SCAN+rVV10 run on Al2Ga2P3As (#156) finished: formation energy per atom = -0.5 eV/atom
LDA run on AuIn (#194) (remark: doubtful: it includes the strain energy of another functional's geometry) finished: formation energy per atom = -0.2 eV/atom; vs measured: AuIn (phase not stated): formation enthalpy -0.234 eV/atom (298.15 K)
r2SCAN run on BeZn5Te6 (#156) finished: formation energy per atom = -0.5 eV/atom
r²SCAN+rVV10 run on Li2NiIn (#216) (remark: doubtful: it includes the strain energy of another functional's geometry) finished: formation energy per atom = -0.2 eV/atom